Computed values

## Ru2BC3 (Fmm2)
LDA results
conventional cell volume (Z = 8): 410.1 Å³